Compound; Symmetry; Case; Functional; Result
C8H8FNO; No. 9; -; r²SCAN+rVV10; electron band mass 1.30 m_0
K3InI4; No. 65; -; r²SCAN+rVV10; normalized first moment of the occupied I 5p projected density of states about the VBM -1.67 eV
C10H4Br4N2; No. 2; -; r²SCAN+rVV10; "modulus of rigidity 5.3 GPa; Young's modulus 13.5 GPa; Poisson's ratio (μ) 0.28; density 2.58 g cm⁻³; inverse volume compressibility 9.7 GPa; universal anisotropy 4.3"
Pt2Se; No. 11; -; r²SCAN+rVV10; V/N 18 Å3/atom
Na3EuBi2S6; C2/m; -; MACE-MPA-0 (machine-learned potential); E_f -1.0 eV/atom
Mg2FeWO6; No. 14; -; r²SCAN+U; "linear pressure coefficient of E_g -40.1 meV/GPa; calculated ∂E_g/∂(ln V) 5.60 eV; calculated slope of the minimum direct gap vs. ln(V/V_0) 5.57 eV; log-log slope of magnetic moment versus volume 0.03; inverse volume compressibility 139 GPa"
CuRhS2; No. 166; electron transport; HSE06+SOC; "S (900 K, doping 1e+18 cm⁻³) -680 μV/K; S (900 K, doping 1e+19 cm⁻³) -482 μV/K; S (900 K, doping 1e+20 cm⁻³) -289 μV/K; S (900 K, doping 1e+21 cm⁻³) -132 μV/K"
Y17Mg11Pt8; No. 47; -; DFT (r2SCAN); "density of states at the Fermi level with spin-orbit coupling 0.70 per eV per atom; cohesive energy including spin-orbit coupling 4.29 eV/atom"
ordered Mg0.5Zn0.25Cd0.25Se; No. 8; biaxial ε_∥ = +3%, (010) plane; DFT (r2SCAN); "a-axis length 14.34 Å; cell length b 4.084 Å; lattice parameter c 7.466 Å; density 4.183 g cm⁻³; nearest-neighbor distance averaged over all atoms 2.554 Å; shortest Se–neighbor distance in the first coordination shell 2.500 Å"
Li4GeO4; No. 63; Eu-on-Li substitution, Wyckoff site 8g, x = 0.15, y = 0.27, z = 0.25; hybrid DFT (HSE06); "trap level E_t − E_v (2+/1+) 2.51 eV; trap depth E_c − E_t (2+/1+) 3.68 eV; trap level E_t − E_v (1+/1-) 4.91 eV; trap depth E_c − E_t (1+/1-) 1.28 eV"
NiAl2GeO6; R3; temperature: 300; Boltzmann equation in PET-OMat, on a structure that the potential relaxed and DFT didn't; "average lattice thermal conductivity at room temperature from the Boltzmann transport equation with a machine-learned potential 14.85 W/m·K; highest principal lattice thermal conductivity at room temperature from the Peierls–Boltzmann equation with a machine-learned force field 16.78 W/m·K; min. principal κ_L (300 K, BTE, MLIP) 13.89 W/m·K; κ_L anisotropy (max/min) at room temperature from the phonon BTE with an ML potential 1.21; Tr(κ_L)/3 of the isotope-pure crystal at room temperature from the phonon Boltzmann equation with an ML interatomic potential 15.11 W/m·K; average phonon broadening relative to mode frequency at room temperature from the BTE with a machine-learning force field 1.24 %"
Ho2Se3; No. 70; T/K = 600; r²SCAN+rVV10; "intragrain lattice thermal conductivity along a for a grain size of 100 nm 1.1 W/m·K; lattice thermal conductivity along the b axis within a single 100 nm grain 1.0 W/m·K; κ_L ∥ c (within one 100 nm grain) 1.1 W/m·K"